formula, symmetry, case, theory, remark, result, experimental value
stibnite Sb2S3, Pnma, "Cd substituting for Sb (3-fold site), 1 in 16", HSE06+D3(BJ), -, theoretical widest gap near the Fermi level 1.630 eV; theoretical gap between filled and empty levels 0.000 eV, undoped Sb2S3 (Pnma): band gap = 1.78 eV (direct)
BaCrO4, Pnma, electrons, HSE06+SOC, "The electrons are so heavy that they may hop rather than move in bands, which the calculation assumes", highest power factor over relaxation time (300 K) 13 ×10¹⁰ W/(m K² s); highest power factor over relaxation time (600 K) 15 ×10¹⁰ W/(m K² s); highest power factor over relaxation time (900 K) 14 ×10¹⁰ W/(m K² s), -